DFT results

When LiZnAlAs2 in P-4m2 is calculated with HSE06, the calculated E_g^dir is 1.59 eV, the bandgap calculated with spin–orbit coupling (SOC) is 1.49 eV, the theoretical density is 4.26 g/cm3 and the energy relative to the most stable decomposition products is 61 meV per atom.

We ran r²SCAN on Sr2Bi3 in Immm and found that its bulk modulus is 38 GPa.

When Ca8NiAg2 in C2/m is calculated with r²SCAN, the V_zz at the Ni nucleus is -1.60 ×10²¹ V/m², the asymmetry parameter η of the Ni EFG tensor is 0.49, the magnitude of C_Q(Ni) is 6.28 MHz, the highest-frequency Ni NQR line is 3.27 MHz, the V_zz at the Ag nucleus is -3.29 ×10²¹ V/m² and the asymmetry parameter η of the Ag EFG tensor is 0.91.

When Sc3ZrRu4 in R-3m is calculated with r²SCAN, the calculated bandgap energy is 0.00 eV.